According to r2SCAN+rVV10, Bi₂S₃ in C2/m has an electrons per atom (filled shells, Bi 6s) of 1.9, a band centre from the valence band top (filled shells, Bi 6s) of -9.94 eV, an electrons per atom (filled shells, Bi 6p) of 2.2, an electrons per atom (filled shells, S 3p) of 4.6 and a band centre from the valence band top (filled shells, S 3p) of -2.13 eV.

At the DFT (r2SCAN) level, Zr4Co2Zn5 in P2/m shows a volume of 17.1 Å³ per atom.

According to DFT (r2SCAN), K2Rh3S4 in Fmmm has an electron mass (along a) of 2.1 m_e and an electron mass (along b) of 3.9 m_e.

According to DFT (r2SCAN), Sc₄PdZnAl₂ in R3̄m has a mean interband ε2 from 800 to 2500 nm of 24.

At the DD-RSH-CAM level, B incorporated on the Si sublattice (B_Si) in sinoite (Si₂ON₂) (remark: further charges may be stable) shows an emission width at 300 K (electron capture at charge 0) of 0.85 eV.

According to DFT (r2SCAN), GdTaC₂ in R3̄m has a volume of 13.4 Å³ per atom.

At the PET-OMAD-S (machine-learned potential) level, Na₄TeO₅ in I4 (-0.5% biaxial strain in the (110) plane) shows an energy relative to the unstrained cell of 0.195 meV/atom and a mean in-plane stress, positive in tension of -0.489 GPa.

According to GW (G₀W₀@HSE06), KPdO₆Br in P312 has a computed smallest direct gap of 4.128 eV.

At the r2SCAN+rVV10 level, Pb₂AsI in R3̄m shows a net moment of 0.00 μB per atom.

At the DFT (r2SCAN) level, CuAu₃Zn₂ in Cmmm shows a nearest neighbours (Cu–Au) of 2.68 Å and a nearest neighbours (Au–Zn) of 2.69 Å.

At the DFT-PBEsol level, the (10-12) surface of ScPo in P63/mmc shows a work function of 3.29 eV.

According to DFT (r2SCAN), V₄GeC₂S in P6̄m2 has a resistivity times mean free path along worst axis of 15.3 ×10⁻¹⁶ Ω m².

At the r2SCAN+rVV10 level, Sc₄Te₄Se in C2/m shows a mean interband ε2 from 800 to 2500 nm of 8.0.

According to DFT (r2SCAN), a ScH₂ contact to ZnO(101̄0) has an interface energy of -2.46 J/m².

At the r2SCAN and r2SCAN+rVV10 level, BaMg2BiSb in P3m1 (remark: signs depend on the cell's orientation) shows an electrons' part of the Pockels coefficient (r33) of 0.53 pm/V, an electrons' part of the Pockels coefficient (r13) of 0.14 pm/V, an electrons' part of the Pockels coefficient (r22) of 0.20 pm/V and an electrons' part of the Pockels coefficient (r51) of 0.14 pm/V.

According to DFT (r2SCAN), Ta₂CoAl₃ in R3̄m has an elastic constant (C11) of 347 GPa, an elastic constant (C12) of 94.9 GPa, an elastic constant (C13) of 93.5 GPa, an elastic constant (C33) of 357 GPa, an elastic constant (C44) of 137 GPa and an elastic constant (C14) of 2.7 GPa.

At the DFT (r2SCAN) level, CdS2O7 in P21/c (at 300 K) shows a lattice thermal conductivity within one 100 nm grain (b) of 0.76 W/(m K).

At the DFT (r2SCAN) level, CaIrP in Pmc2₁ shows a unscreened plasma energy of free electrons of 3.09 eV, a least unscreened plasma energy over polarisations of 1.78 eV, a lowest plasmon of 17.20 eV, a sunlight absorbed by an opaque piece of 55 %, a daylight through a 10 nm film of 39 % and a width of hyperbolic range of 0.20 eV.

According to DFT (r2SCAN), the (100) surface plane of LaRhC₂ in P4₁ (terminated by Rh₂C₃ over La₂C) has a surface energy of 1.63 J/m².

At the DFT (r2SCAN) level, TlAlIrO₆ in P3̄1c shows an electrons per atom (filled shells, Tl 6s) of 0.8, a band centre from the valence band top (filled shells, Tl 6s) of -5.93 eV, an electrons per atom (filled shells, Tl 6p) of 0.7, a band centre from the valence band top (filled shells, Tl 6p) of -4.11 eV, an electrons per atom (filled shells, Al 3p) of 0.6 and a band centre from the valence band top (filled shells, Al 3p) of -4.58 eV.

According to DFT (r2SCAN), Ca₂MgS₃ in Immm has an electron mass (along a) of 0.39 m_e, an electron mass (along c) of 0.42 m_e and an electron mass (along b) of 0.60 m_e.

According to r2SCAN+U, MnScWO₆ in P4₂nm has a net moment of 0.00 μB per atom.

At the DFT (r2SCAN) level, Ti₃NbIr₂ in Cmmm shows an interband ε2 (0.5 eV) of 44, an interband ε2 (0.75 eV) of 42, an interband ε2 (1 eV) of 39, an interband ε2 (1.25 eV) of 42, an interband ε2 (1.5 eV) of 48 and an interband ε2 (2 eV) of 39.

At the r2SCAN+rVV10 level, Ca2O(OH)2 in P-3m1 shows an energy of formation of -2.37 eV per atom.

According to r2SCAN+rVV10 and r2SCAN, epsilon-GaTe has an electron Frohlich coupling of 0.275, an electron polaron binding of 6.7 meV, an electron polaron mass of 0.38 m_e, a hole Frohlich coupling of 0.272, a hole polaron binding of 6.7 meV and a hole polaron mass of 0.26 m_e.

At the r2SCAN with HSE06 band edges level, N incorporated on the O sublattice (N_O) in clinocervantite (SbO₂) (site 8f at 0.09 0.09 0.97) shows a transition level above valence band (+1/0) of 0.31 eV, a transition level below conduction band (+1/0) of 3.21 eV, a transition level above valence band (0/-1) of 1.21 eV and a transition level below conduction band (0/-1) of 2.30 eV.

According to SOGGA, SrCaCdAsP in Cmc2₁ has an energy of formation of -0.93 eV per atom.

According to r2SCAN with HSE06 band edges, a H interstitial defect (Hᵢ) in spinel MgSc₂Se₄ has a transition level above valence band (+1/-1) of 1.52 eV and a transition level below conduction band (+1/-1) of 0.51 eV.

At the r2SCAN+rVV10 level, ScSbO₄ in P2/c shows a density of 5.52 g/cm³, an energy above competing phases of -85 meV/atom and a cohesive energy of 5.69 eV/atom.

According to r2SCAN+U, AgMnF₆ in P1̄ has a net moment of 0.25 μB per atom.

According to r2SCAN+U+rVV10, RbCoMoCl6 in C2 has a field gradient Vzz (Rb) of -3.97 ×10²¹ V/m², a field gradient's asymmetry (Rb) of 0.01, a quadrupole coupling size (Rb) of 12.8 MHz, a highest NQR line (Rb) of 6.40 MHz, a field gradient Vzz (Co) of 8.31 ×10²¹ V/m² and a field gradient's asymmetry (Co) of 0.08.

According to r2SCAN+rVV10, Ca5Si2Bi2 in Cmce has a field gradient Vzz (Si) of -1.02 ×10²¹ V/m², a field gradient's asymmetry (Si) of 0.72, a field gradient Vzz (Bi) of 20.6 ×10²¹ V/m², a field gradient's asymmetry (Bi) of 0.11, a quadrupole coupling size (Bi) of 210 MHz and a highest NQR line (Bi) of 35.0 MHz.